DFT results

Calculations on Ca3Ag5 (space group P-62m) with r2SCAN yield an energy above the convex hull of 27 meV per atom, a cohesive energy E$_c$ of 2.83 eV per atom, a N(E$_F$) of 0.34 per eV per atom, a bare electronic specific heat coefficient γ of 6.48 mJ/(mol K²) and a theoretical density of 5.73 g/cm³. Calculations on Nb$_4$B$_2$SnS (space group P$\bar{6}$m2, hexagonal) with PBEsol+DMFT yield a Sommerfeld coefficient γ of 8.144 mJ/(mol K²). Calculations on HfTaNb (space group P3m1, trigonal) with PBEsol+DMFT yield a Sommerfeld coefficient γ of 9.399 mJ/(mol K²). Calculations on Sr$_4$Ti$_3$O$_{10}$ (space group I4/mmm, tetragonal) with r2SCAN, harmonic yield a ratio of upper to lower edge energy of the lowest-energy phonon gap with the r2SCAN meta-GGA (taken as 1 if gapless) of 1.07, a r2SCAN ZPE of 57.6 meV per atom and a harmonic vibrational entropy at 298 K from r2SCAN of 381 J/(mol K). Calculations on Ca2Pt3Ge2 (space group C2/m) with r2SCAN yield an energy above the convex hull of 97 meV per atom, a cohesive energy E$_c$ of 4.99 eV per atom, a N(E$_F$) of 0.37 per eV per atom, a bare electronic specific heat coefficient γ of 6.16 mJ/(mol K²), a theoretical density of 10.04 g/cm³ and a DFT+SOC formation energy of -0.822 eV per atom. With r2SCAN, we obtain for Cr$_2$Ni$_9$Zn (space group P4/mmm, tetragonal) an energy above the convex hull of 16 meV per atom, a cohesive energy E$_c$ of 4.22 eV per atom, a N(E$_F$) of 1.06 per eV per atom, a bare electronic specific heat coefficient γ of 30.0 mJ/(mol K²) and a theoretical density of 8.80 g/cm³. Calculations on CuAu$_2$Al$_2$ (space group Pmmn, orthorhombic) with r2SCAN yield an energy above the convex hull of 48 meV per atom, a cohesive energy E$_c$ of 3.88 eV per atom, a N(E$_F$) of 0.31 per eV per atom, a bare electronic specific heat coefficient γ of 3.65 mJ/(mol K²), a theoretical density of 10.15 g/cm³ and a DFT+SOC formation energy of -0.326 eV per atom. Calculations on Sc$_9$ZrIn$_2$ (space group P4/mmm, tetragonal) with r2SCAN yield an energy above the convex hull of 41 meV per atom, a cohesive energy E$_c$ of 4.11 eV per atom, a N(E$_F$) of 0.78 per eV per atom, a bare electronic specific heat coefficient γ of 22.1 mJ/(mol K²) and a theoretical density of 4.26 g/cm³. With r2SCAN+DMFT at 600 K with a fixed double counting, we obtain for Nd5Co7BH9 (space group P4/nmm) (double counting: fixed, bands: r2scan, kelvin: 600) (remark: 4f levels left out) a magnetic-ion contribution to the states at the poorer edge of the DMFT gap (0 if there is no gap or a wide band sets it) of 0.00 % and an electronic heat capacity coefficient by DMFT of 163 mJ/(mol K²). With r2SCAN, we obtain for Y3Hf3Rh9Si2 (space group P-62m) an energy above the convex hull of 0.0 meV per atom, a cohesive energy E$_c$ of 6.31 eV per atom, a N(E$_F$) of 0.25 per eV per atom, a bare electronic specific heat coefficient γ of 9.9 mJ/(mol K²), a theoretical density of 10.19 g/cm³ and a DFT+SOC formation energy of -1.028 eV per atom. Calculations on Sr$_2$CaSbO$_6$ (space group C2/m, monoclinic) with r2SCAN yield an energy above the convex hull of 55 meV per atom, a cohesive energy E$_c$ of 5.04 eV per atom, a N(E$_F$) of 0.65 per eV per atom, a bare electronic specific heat coefficient γ of 15.4 mJ/(mol K²), a theoretical density of 5.01 g/cm³ and a DFT+SOC formation energy of -2.514 eV per atom. With r2SCAN, we obtain for TaAl14 (space group P42/mnm) an energy above the convex hull of 106 meV per atom, a cohesive energy E$_c$ of 3.88 eV per atom, a N(E$_F$) of 0.36 per eV per atom, a bare electronic specific heat coefficient γ of 12.9 mJ/(mol K²), a theoretical density of 3.79 g/cm³ and a DFT+SOC formation energy of 0.008 eV per atom. With PBEsol+DMFT, we obtain for Mo$_2$Pt$_2$Se$_5$Te$_3$ (space group P3m1, trigonal) a Sommerfeld coefficient γ of 19.55 mJ/(mol K²). Calculations on Ni$_3$MnS$_4$ (space group P$\bar{4}$3m, cubic) with r2SCAN yield a S$_{vib}$(50 K) of 17.6 J/(mol K), a S$_{vib}$(100 K) of 58.4 J/(mol K), a S$_{vib}$(200 K) of 142.4 J/(mol K), a S$_{vib}$(298 K) of 208.0 J/(mol K), a S$_{vib}$(600 K) of 337.6 J/(mol K) and a S$_{vib}$(1000 K) of 437.6 J/(mol K). With PET-MAD, harmonic, at constant volume, on a structure that the potential relaxed and DFT didn't, we obtain for InBS$_3$ (space group P6$_1$, hexagonal) a lattice specific heat C$_v$ at 298 K (harmonic phonons, ML potential) of 101.0 J/(mol K). Calculations on Cu$_3$CrS$_4$ (space group I$\bar{4}$2m, tetragonal) with r2SCAN yield an energy above the convex hull of 55 meV per atom, a cohesive energy E$_c$ of 3.86 eV per atom, a N(E$_F$) of 0.45 per eV per atom, a bare electronic specific heat coefficient γ of 8.48 mJ/(mol K²) and a theoretical density of 4.38 g/cm³. Calculations on La$_6$RhPd$_5$ (space group Immm, orthorhombic) with r2SCAN yield an energy above the convex hull of 78 meV per atom, a cohesive energy E$_c$ of 4.89 eV per atom, a N(E$_F$) of 0.71 per eV per atom, a bare electronic specific heat coefficient γ of 20.0 mJ/(mol K²) and a theoretical density of 8.34 g/cm³. With r2SCAN, we obtain for Gd$_3$Am$_2$O$_{10}$ (space group C2/m, monoclinic) an energy above the convex hull of 36 meV per atom, a cohesive energy E$_c$ of 6.11 eV per atom, a N(E$_F$) of 0.19 per eV per atom, a bare electronic specific heat coefficient γ of 6.6 mJ/(mol K²), a theoretical density of 9.59 g/cm³ and a DFT+SOC formation energy of -3.182 eV per atom. With PBEsol+DMFT, we obtain for ScTiN (space group P3m1) (on the lattice of ScZrN) a Sommerfeld coefficient γ of 7.302 mJ/(mol K²). With r2SCAN, we obtain for MnAu (space group P4/mmm, tetragonal) an energy above the convex hull of 0.0 meV per atom, a cohesive energy E$_c$ of 3.67 eV per atom, a N(E$_F$) of 0.34 per eV per atom, a bare electronic specific heat coefficient γ of 1.62 mJ/(mol K²), a theoretical density of 12.71 g/cm³ and a DFT+SOC formation energy of -0.362 eV per atom. Calculations on K$_4$Ce$_3$HfSe$_8$ (space group R$\bar{3}$m, rhombohedral) with r2SCAN+rVV10 yield an energy above the convex hull of 41 meV per atom, a cohesive energy E$_c$ of 4.67 eV per atom, a N(E$_F$) of 0.46 per eV per atom, a bare electronic specific heat coefficient γ of 17.4 mJ/(mol K²), a theoretical density of 4.88 g/cm³ and a DFT+SOC formation energy of -1.857 eV per atom. Calculations on Cu$_3$Ta$_4$O$_{12}$ (space group Im$\bar{3}$, cubic) with r2SCAN, harmonic, at constant volume yield a harmonic vibrational heat capacity at 298 K calculated with r2SCAN of 376 J/(mol K). Calculations on MnInZrSe3 (space group Cmcm) with r2SCAN yield an energy above the convex hull of 77 meV per atom, a cohesive energy E$_c$ of 4.18 eV per atom, a N(E$_F$) of 0.33 per eV per atom, a bare electronic specific heat coefficient γ of 4.68 mJ/(mol K²) and a theoretical density of 5.68 g/cm³. With r2SCAN, we obtain for GaPO$_3$S (space group P1, triclinic) a constant-volume heat capacity at 50 K of 21.6 J/(mol K), a constant-volume heat capacity at 100 K of 46.2 J/(mol K), a constant-volume heat capacity at 200 K of 82.2 J/(mol K), a constant-volume heat capacity at 298 K of 103.8 J/(mol K), a constant-volume heat capacity at 600 K of 132.0 J/(mol K) and a constant-volume heat capacity at 1000 K of 142.2 J/(mol K). With r2SCAN, we obtain for Ti$_8$ZnSb$_2$ (space group C2/m, monoclinic) an energy above the convex hull of 85 meV per atom, a cohesive energy E$_c$ of 4.29 eV per atom, a N(E$_F$) of 0.66 per eV per atom, a bare electronic specific heat coefficient γ of 17.1 mJ/(mol K²), a theoretical density of 5.83 g/cm³ and a DFT+SOC formation energy of -0.286 eV per atom. Calculations on TiMnRhGe (space group F$\bar{4}$3m, cubic) with r2SCAN yield a constant-volume heat capacity at 50 K of 12.8 J/(mol K), a constant-volume heat capacity at 100 K of 48.0 J/(mol K), a constant-volume heat capacity at 200 K of 80.8 J/(mol K), a constant-volume heat capacity at 298 K of 90.4 J/(mol K), a constant-volume heat capacity at 600 K of 97.2 J/(mol K) and a constant-volume heat capacity at 1000 K of 98.8 J/(mol K). Calculations on HfTiSb (space group Pnma, orthorhombic) with r2SCAN yield an energy above the convex hull of 0.0 meV per atom, a cohesive energy E$_c$ of 5.12 eV per atom, a N(E$_F$) of 0.55 per eV per atom, a bare electronic specific heat coefficient γ of 3.87 mJ/(mol K²), a theoretical density of 9.55 g/cm³ and a DFT+SOC formation energy of -0.589 eV per atom. With PBEsol+DMFT, we obtain for NiAl$_2$S$_4$ (space group C2/m, monoclinic) (on the lattice of NiCr2S4) a Sommerfeld coefficient γ of 15.253 mJ/(mol K²). Calculations on AgZn$_4$Al (space group C2/c, monoclinic) with r2SCAN yield an energy above the convex hull of 50 meV per atom, a cohesive energy E$_c$ of 2.04 eV per atom, a N(E$_F$) of 0.21 per eV per atom, a bare electronic specific heat coefficient γ of 2.94 mJ/(mol K²) and a theoretical density of 7.12 g/cm³. With r2SCAN, we obtain for Fe$_3$B$_2$ (space group P4/mbm, tetragonal) a constant-volume heat capacity at 50 K of 6.0 J/(mol K), a constant-volume heat capacity at 100 K of 32.5 J/(mol K), a constant-volume heat capacity at 200 K of 74.5 J/(mol K), a constant-volume heat capacity at 298 K of 95.5 J/(mol K), a constant-volume heat capacity at 600 K of 116.0 J/(mol K) and a constant-volume heat capacity at 1000 K of 121.5 J/(mol K). Calculations on RuCoCuAl (space group P4mm) with PBEsol+DMFT yield a Sommerfeld coefficient γ of 19.100 mJ/(mol K²). Calculations on RuCo3Ni3 (space group I4mm) with PBEsol+DMFT yield a Sommerfeld coefficient γ of 114.17 mJ/(mol K²).